Calculated properties

We ran r²SCAN+rVV10 with HSE06 band edges on I41/a HfGeO4(001) on Fd-3m Ge(111) and found that its band offset VBM(film) − VBM(substrate) is -4.15 eV and its band offset CBM(film) − CBM(substrate) is 1.42 eV.

When RbNdSe₂(101̄4) (R3̄m) on Te₃SeO₈(001) (P1̄) is calculated with r²SCAN+rVV10 with HSE06 band edges (remark: 4f levels left out), the band offset VBM(film) − VBM(substrate) is 1.93 eV and the band offset CBM(film) − CBM(substrate) is 0.524 eV.

When SnSe(100) (Pnma) on Bi₂Se₃(0001) (R3̄m) is calculated with r²SCAN+rVV10 with HSE06 band edges, the band offset VBM(film) − VBM(substrate) is 0.97 eV.

We ran r²SCAN+rVV10 with HSE06 band edges on CaF₂(110) (Fm3̄m) on Sr₃V₂O₈(011̄2) (R3̄m) and found that its band offset VBM(film) − VBM(substrate) is -2.46 eV and its band offset CBM(film) − CBM(substrate) is 1.80 eV.

When Pnma YScO3(100) on F-43m ScPtSb(110) is calculated with r²SCAN+rVV10 with HSE06 band edges, the band offset VBM(film) − VBM(substrate) is -3.51 eV and the band offset CBM(film) − CBM(substrate) is 2.01 eV.

We ran r²SCAN+rVV10 with HSE06 band edges on GaSb(110) (F4̄3m) on AgInSe₂(110) (I4̄2d) (remark: not checked against measurements) and found that its band offset VBM(film) − VBM(substrate) is 1.08 eV and its band offset CBM(film) − CBM(substrate) is 0.81 eV.

When I4/mcm BaTe2(112) on F-43m ZnSe(110) is calculated with r²SCAN+rVV10 with HSE06 band edges, the band offset VBM(film) − VBM(substrate) is 1.17 eV and the band offset CBM(film) − CBM(substrate) is -0.10 eV.

We ran r²SCAN+rVV10 with dielectric-dependent hybrid r²SCAN band edges on CdZnTe₂(100) (P4̄m2) [zincblende (110)] on InAs(110) (F4̄3m) (remark: not checked against measurements) and found that its band offset VBM(film) − VBM(substrate) is -0.21 eV and its band offset CBM(film) − CBM(substrate) is 1.30 eV.

When AlGaAs₂(112) (P4̄m2) [zincblende (110)] on Ge(110) (Fd3̄m), coincidence cell 2 is calculated with DFT-HSE06 (remark: not checked against measurements), the band offset VBM(film) − VBM(substrate) is -0.87 eV and the band offset CBM(film) − CBM(substrate) is 0.19 eV.

When R-3c IrF3(10-14) on P3121 Te(10-10) is calculated with r²SCAN+rVV10 with HSE06 band edges, the band offset VBM(film) − VBM(substrate) is -0.84 eV and the band offset CBM(film) − CBM(substrate) is 1.98 eV.

We ran DFT-HSE06 on AgInSe₂(110) (I4̄2d) on CdSnAs₂(110) (I4̄2d) (remark: not checked against measurements) and found that its band offset VBM(film) − VBM(substrate) is -0.54 eV and its band offset CBM(film) − CBM(substrate) is 0.16 eV.

We ran r²SCAN+rVV10 with HSE06 band edges on CdS(112̄0) (P6₃mc) on Ag₂GeS₃(100) (Cmc2₁) and found that its band offset VBM(film) − VBM(substrate) is -0.07 eV and its band offset CBM(film) − CBM(substrate) is 0.51 eV.

When BaGeO₃(001) (P2₁2₁2₁) on GeO₂(100) (P4₂/mnm) is calculated with r²SCAN+rVV10 with HSE06 band edges, the band offset VBM(film) − VBM(substrate) is -0.82 eV and the band offset CBM(film) − CBM(substrate) is 0.94 eV.

We ran r²SCAN+rVV10 with HSE06 band edges on Fm-3m MgO(100) on P213 RuSi(100) and found that its band offset VBM(film) − VBM(substrate) is -3.27 eV and its band offset CBM(film) − CBM(substrate) is 2.73 eV.

When CdTe(110) (F4̄3m) on GeSe(100) (Pnma) is calculated with r²SCAN+rVV10 with HSE06 band edges, the band offset VBM(film) − VBM(substrate) is -0.674 eV and the band offset CBM(film) − CBM(substrate) is -0.715 eV.

When R3m MoS2(0001) on R-3m Ba3V2O8(0001) is calculated with r²SCAN+rVV10 with HSE06 band edges, the band offset VBM(film) − VBM(substrate) is 0.135 eV and the band offset CBM(film) − CBM(substrate) is -3.80 eV.

We ran r²SCAN+rVV10 with HSE06 band edges on Zr₃GeO₈(001) (I4̄2m) on ZnP₂(001) (P4₃2₁2) and found that its band offset VBM(film) − VBM(substrate) is -3.29 eV and its band offset CBM(film) − CBM(substrate) is 0.30 eV.

We ran r²SCAN+rVV10 with HSE06 band edges on AlAs(110) (F4̄3m) on SiGe(110) (F4̄3m) and found that its band offset VBM(film) − VBM(substrate) is -0.97 eV and its band offset CBM(film) − CBM(substrate) is 0.00 eV.

We ran r²SCAN+rVV10 with HSE06 band edges on HfSe₂(0001) (P3̄m1) on SiS₂(100) (Ibam) and found that its band offset VBM(film) − VBM(substrate) is 1.19 eV and its band offset CBM(film) − CBM(substrate) is -1.68 eV.

We ran r²SCAN+rVV10 with HSE06 band edges on OsP₂(101) (Pnnm) on KF(100) (Fm3̄m) and found that its band offset VBM(film) − VBM(substrate) is 3.86 eV and its band offset CBM(film) − CBM(substrate) is -3.16 eV.

We ran r²SCAN+rVV10 with HSE06 band edges on KBr(100) (Fm3̄m) on BaHI(001) (P4/nmm) and found that its band offset VBM(film) − VBM(substrate) is -1.54 eV and its band offset CBM(film) − CBM(substrate) is 0.478 eV.

We ran DFT-HSE06 on AlSb(110) (F4̄3m) on CuAlTe₂(110) (I4̄2d), coincidence cell 2 (remark: this method missed its lab check) and found that its band offset VBM(film) − VBM(substrate) is 0.33 eV and its band offset CBM(film) − CBM(substrate) is -0.22 eV.

When HfO₂(001) (P4₂/nmc) on BaSe₃(001) (P4̄2₁m) is calculated with r²SCAN+rVV10 with HSE06 band edges, the band offset VBM(film) − VBM(substrate) is -2.26 eV and the band offset CBM(film) − CBM(substrate) is 2.18 eV.

When InGaN₂(100) (Pmc2₁) [wurtzite (11-20)] on ZnSe(100) (F4̄3m) is calculated with r²SCAN+rVV10 with HSE06 band edges, the band offset VBM(film) − VBM(substrate) is 0.21 eV and the band offset CBM(film) − CBM(substrate) is -0.54 eV.

When InGaAs₂(112) (P4̄m2) [zincblende (110)] on AlInN₂(100) (Pmc2₁) [wurtzite (11-20)] is calculated with r²SCAN+rVV10 with HSE06 band edges, the band offset VBM(film) − VBM(substrate) is 1.28 eV and the band offset CBM(film) − CBM(substrate) is -0.68 eV.

When MgBr₂(0001) (P3̄m1) on B(101̄1) (R3̄m) is calculated with r²SCAN+rVV10 with HSE06 band edges, the band offset VBM(film) − VBM(substrate) is -2.96 eV and the band offset CBM(film) − CBM(substrate) is 0.445 eV.

We ran r²SCAN+rVV10 with HSE06 band edges on LiOH(001) (P4/nmm) on CdCN₂(011̄2) (R3̄m) and found that its band offset VBM(film) − VBM(substrate) is -1.88 eV and its band offset CBM(film) − CBM(substrate) is 0.714 eV.

We ran r²SCAN+rVV10 with HSE06 band edges on P63/mmc BN(0001) on R-3m AgScO2(0001) and found that its band offset VBM(film) − VBM(substrate) is -2.25 eV and its band offset CBM(film) − CBM(substrate) is -0.253 eV.

We ran r²SCAN+rVV10 with HSE06 band edges on Si₂N₂O(110) (Cmc2₁) on AlN(112̄0) (P6₃mc) and found that its band offset VBM(film) − VBM(substrate) is -0.845 eV and its band offset CBM(film) − CBM(substrate) is 0.161 eV.

When CaBr₂(010) (Pnnm) on BaMg₂As₂(101̄1) (P3̄m1) is calculated with r²SCAN+rVV10 with HSE06 band edges, the band offset VBM(film) − VBM(substrate) is -2.64 eV and the band offset CBM(film) − CBM(substrate) is 1.67 eV.

We ran DFT-HSE06 on Ge(110) (Fd3̄m) on Si(110) (Fd3̄m), coincidence cell 3 and found that its band offset VBM(film) − VBM(substrate) is 0.81 eV. Measurements on the interface of Si with Ge find a valence band offset of 0.4 eV (in size, (111) face, Si deposited on cleaved Ge(111), photoemission).

When HfSe₃(001) (P2₁/m) on Bi₂Sn₂O₇(110) (Fd3̄m) is calculated with r²SCAN+rVV10 with HSE06 band edges, the band offset VBM(film) − VBM(substrate) is 1.05 eV and the band offset CBM(film) − CBM(substrate) is -1.63 eV.